At the rev-vdW-DF2 level, Li2H (P-3m1) shows a crystal density of 0.71 g/cm^3, an energy above the lowest-energy combination of other phases of 48 meV atom⁻¹ and an electronic DOS g(EF) of 0.18 per eV per atom.
In the lab, ScBa2SbO6 (tetragonal) shows a density of 6.54 g/cm³. According to PBE, double perovskite ScBa2SbO6 has a crystal density of 6.26 g/cm^3, an energy above the lowest-energy combination of other phases of -101 meV atom⁻¹ and an atomization energy per atom of 5.58 eV per atom.
According to PBE, intermetallic Ba2Ca3AuBi3 (P63/mcm) has a crystal density of 6.36 g/cm^3, an energy above the lowest-energy combination of other phases of 19 meV atom⁻¹, an atomization energy per atom of 3.13 eV per atom and an electronic DOS g(EF) of 0.09 per eV per atom.
According to r2SCAN, ThPtCd (P-62m) has a crystal density of 12.98 g/cm^3, an energy above the lowest-energy combination of other phases of 8 meV atom⁻¹, an atomization energy per atom of 5.14 eV per atom and an electronic DOS g(EF) of 0.68 per eV per atom.
At the r2SCAN+rVV10 level, Sc2Rh6C (Fm-3m) shows a crystal density of 9.64 g/cm^3, an energy above the lowest-energy combination of other phases of -104 meV atom⁻¹, an atomization energy per atom of 6.34 eV per atom and an electronic DOS g(EF) of 0.55 per eV per atom.
According to rev-vdW-DF2, GeOF2 (Cc) has a crystal density of 4.40 g/cm^3 and an energy above the lowest-energy combination of other phases of 86 meV atom⁻¹.
At the PBEsol level, intermetallic TaRu3 (Pm-3m) shows a crystal density of 14.03 g/cm^3, an average nearest-neighbor distance of 2.726 angstrom, a length of lattice vector a of 3.855 angstrom and a Ru-site bond length averaged over the 12 nearest neighbours of 2.726 angstrom.
According to r2SCAN, the sodium platinum silicide NaPtSi (P213) has a crystal density of 6.28 g/cm^3, an energy above the lowest-energy combination of other phases of 113 meV atom⁻¹, an atomization energy per atom of 4.32 eV per atom and an electronic DOS g(EF) of 0.46 per eV per atom.
According to r2SCAN, UThO2N2 (R-3m) has a crystal density of 10.77 g/cm^3, an energy above the lowest-energy combination of other phases of 112 meV atom⁻¹ and an atomization energy per atom of 7.21 eV per atom.
As measured, AlLiSi3O8 (phase not stated) has a density of 2.41 g/cm³. According to r2SCAN, AlLiSi3O8 (P-4) has a crystal density of 2.50 g/cm^3, an energy above the lowest-energy combination of other phases of 48 meV atom⁻¹ and an atomization energy per atom of 6.21 eV per atom.
In experiments on LiPF6 (R-3), the density is 2.84 g/cm³. According to r2SCAN, LiPF6 (lithium hexafluorophosphate) (P312) has a crystal density of 3.08 g/cm^3, an energy above the lowest-energy combination of other phases of 18 meV atom⁻¹ and an atomization energy per atom of 4.22 eV per atom.
According to PBE, YMgAl (Imma) has a crystal density of 3.40 g/cm^3, an energy above the lowest-energy combination of other phases of 45 meV atom⁻¹, an atomization energy per atom of 3.33 eV per atom and an electronic DOS g(EF) of 0.77 per eV per atom.
According to r2SCAN, the potassium rhodium telluride K2RhTe2 (Immm) has a crystal density of 4.44 g/cm^3, an energy above the lowest-energy combination of other phases of 115 meV atom⁻¹, an atomization energy per atom of 3.12 eV per atom and an electronic DOS g(EF) of 0.22 per eV per atom.
According to r2SCAN, Lu2NbO5(OH) (P-1) has a crystal density of 8.03 g/cm^3, an energy above the lowest-energy combination of other phases of 30 meV atom⁻¹ and an atomization energy per atom of 6.61 eV per atom.
In experiments on NiSb (P63/mmc), the density is 8.74 g/cm³ (breithauptite, X-ray density) and a = 3.91, c = 5.13 Å (NiAs type, composition may deviate from nominal). At the PBEsol level, breithauptite (nickel monoantimonide) shows a crystal density of 8.900 g/cm^3, an average nearest-neighbor distance of 2.565 angstrom, a length of lattice vector a of 3.914 angstrom, a lattice parameter c of 5.075 angstrom and a Sb-site bond length averaged over the 6 nearest neighbours of 2.592 angstrom.
According to r2SCAN, the bismuth scandium indium nitride BiScInN3 (I4mm) has a crystal density of 8.084 g/cm^3 and an average nearest-neighbor distance of 2.253 angstrom.